Simulation summary

Within r2SCAN + SOC, Ir6CoFe in P4/mmm, No. 123 is found to have a magnetocrystalline anisotropy constant of 1.71 MJ/m³ and a magnetic anisotropy energy (MAE) of 0.58 meV per magnetic atom.
Within r2SCAN + SOC, InVTi2 in P4/mmm, No. 123 is found to have a magnetocrystalline anisotropy constant of -0.14 MJ/m³.
CuPt6Ni in C2/m, No. 12 was studied in r2SCAN + SOC, where its magnetocrystalline anisotropy constant equals 0.89 MJ/m³, its magnetic anisotropy energy (MAE) equals 0.64 meV per magnetic atom, its μ₀H_a equals 8.5 T, its hardness parameter κ equals 4.02, its theoretical maximum energy product equals 14 kJ/m³ and its spin contribution to the magnetization equals 0.26 T.
MnPd12Ag3 in P4/mmm was studied in r2SCAN + SOC, where its magnetocrystalline anisotropy constant equals -0.073 MJ/m³, its magnetic anisotropy energy (MAE) equals -0.11 meV per magnetic atom and its spin contribution to the magnetization equals 0.30 T.
Within r2SCAN + SOC, Ga2AlCrO6 in R3 is found to have a magnetocrystalline anisotropy constant of 0.013 MJ/m³ and a magnetic anisotropy energy (MAE) of 0.0079 meV per magnetic atom.
Co5Fe6WY in Imm2, No. 44 was studied in r2SCAN + SOC, where its magnetocrystalline anisotropy constant equals 0.89 MJ/m³, its magnetic anisotropy energy (MAE) equals 0.086 meV per magnetic atom, its μ₀H_a equals 1.4 T, its hardness parameter κ equals 0.66, its theoretical maximum energy product equals 512 kJ/m³ and its spin contribution to the magnetization equals 1.60 T.
AuPt6Rh in C2/m, No. 12 was studied in r2SCAN + SOC, where its magnetocrystalline anisotropy constant equals 2.24 MJ/m³, its magnetic anisotropy energy (MAE) equals 1.7 meV per magnetic atom, its μ₀H_a equals 18 T, its hardness parameter κ equals 5.29, its theoretical maximum energy product equals 20 kJ/m³ and its spin contribution to the magnetization equals 0.32 T.
Mn4Pt15Ga in P4/mmm was studied in r2SCAN + SOC, where its magnetocrystalline anisotropy constant equals 0.18 MJ/m³, its magnetic anisotropy energy (MAE) equals 0.085 meV per magnetic atom and its spin contribution to the magnetization equals 0.72 T.
Within r2SCAN + SOC, Sn2RhCoLa in P4/nmm, No. 129 is found to have a magnetocrystalline anisotropy constant of -0.64 MJ/m³ and a magnetic anisotropy energy (MAE) of -0.42 meV per magnetic atom.
IrRh2Ni in C2/m, No. 12 was studied in r2SCAN + SOC, where its magnetocrystalline anisotropy constant equals 1.96 MJ/m³ and its magnetic anisotropy energy (MAE) equals 0.64 meV per magnetic atom.
Within r2SCAN + SOC, CaFe3N3 in P21/m is found to have a magnetocrystalline anisotropy constant of 0.60 MJ/m³ and a magnetic anisotropy energy (MAE) of 0.10 meV per magnetic atom.
BiCrSe3 in P21/m was studied in r2SCAN + SOC, where its magnetocrystalline anisotropy constant equals 0.28 MJ/m³, its magnetic anisotropy energy (MAE) equals 0.22 meV per magnetic atom, its μ₀H_a equals 2.6 T, its hardness parameter κ equals 2.14, its theoretical maximum energy product equals 16 kJ/m³ and its spin contribution to the magnetization equals 0.28 T.
Within r2SCAN + SOC, MnW3B4 in Pmm2, No. 25 is found to have a magnetocrystalline anisotropy constant of 1.17 MJ/m³, a magnetic anisotropy energy (MAE) of 0.58 meV per magnetic atom, a μ₀H_a of 7.5 T, a hardness parameter κ of 3.10, a theoretical maximum energy product of 30 kJ/m³ and a spin contribution to the magnetization of 0.39 T.
Within r2SCAN + SOC, Pt9Pd2Cr in P4/mmm, No. 123 is found to have a magnetocrystalline anisotropy constant of -1.71 MJ/m³ and a magnetic anisotropy energy (MAE) of -1.9 meV per magnetic atom.
Within r2SCAN + SOC, SrCrP2O8 in C2/m, No. 12 is found to have a magnetocrystalline anisotropy constant of 0.16 MJ/m³, a magnetic anisotropy energy (MAE) of 0.15 meV per magnetic atom and a spin contribution to the magnetization of 0.16 T.
Within r2SCAN + SOC, ZnRh3V2 in P4/mmm, No. 123 is found to have a magnetocrystalline anisotropy constant of -0.13 MJ/m³ and a magnetic anisotropy energy (MAE) of -0.034 meV per magnetic atom.
Rh6Fe5Ge in P2/m, No. 10 was studied in r2SCAN + SOC, where its magnetocrystalline anisotropy constant equals 0.082 MJ/m³, its magnetic anisotropy energy (MAE) equals 0.016 meV per magnetic atom, its μ₀H_a equals 0.13 T, its hardness parameter κ equals 0.21, its theoretical maximum energy product equals 149 kJ/m³ and its spin contribution to the magnetization equals 1.54 T.
Within r2SCAN + SOC, Pt3FeZr2Si4 in P-4m2, No. 115 is found to have a magnetocrystalline anisotropy constant of 0.15 MJ/m³ and a magnetic anisotropy energy (MAE) of 0.15 meV per magnetic atom.
Zn2Ni9Co in P4/mmm, No. 123 was studied in r2SCAN + SOC, where its magnetocrystalline anisotropy constant equals 0.35 MJ/m³, its magnetic anisotropy energy (MAE) equals 0.028 meV per magnetic atom, its hardness parameter κ equals 1.03, its theoretical maximum energy product equals 81 kJ/m³ and its spin contribution to the magnetization equals 0.64 T.
Within r2SCAN + SOC, GaFeTi in P-62m, No. 189 is found to have a magnetocrystalline anisotropy constant of 0.51 MJ/m³ and a magnetic anisotropy energy (MAE) of 0.13 meV per magnetic atom.
RhPt9Sn2 in P4/mmm was studied in r2SCAN + SOC, where its magnetocrystalline anisotropy constant equals -2.09 MJ/m³, its magnetic anisotropy energy (MAE) equals -2.5 meV per magnetic atom and its spin contribution to the magnetization equals 0.19 T.
Within r2SCAN + SOC, CsMnIn2Br5 in I4/mcm is found to have a magnetocrystalline anisotropy constant of -0.052 MJ/m³ and a magnetic anisotropy energy (MAE) of -0.097 meV per magnetic atom.
RhVGe in Pnma, No. 62 was studied in r2SCAN + SOC, where its magnetocrystalline anisotropy constant equals 0.41 MJ/m³ and its magnetic anisotropy energy (MAE) equals 0.11 meV per magnetic atom.
Within r2SCAN + SOC, LaMnCuP2 in I-4m2 is found to have a magnetocrystalline anisotropy constant of 0.067 MJ/m³ and a magnetic anisotropy energy (MAE) of 0.038 meV per magnetic atom.